Calculated properties

Pd4Be7Si in P-3m1 by linear response in PBEsol => λ 0.52
LiCdIn2 in P4/mmm, spin-orbit: if heavy by linear response in r2SCAN => λ 0.57
Zr4NbN4 in I4/m by linear response in r2SCAN => λ 0.48
Zr6PtPb2 in P-62m by linear response in r2SCAN => λ 0.54
Ti4Rh7Ge6 in Im-3m by linear response in r2SCAN => λ 0.30
Nb2B2C in P-3m1 by linear response in r2SCAN => λ 0.64
Y4AlSe3 in Pm-3m by linear response in r2SCAN => λ 0.21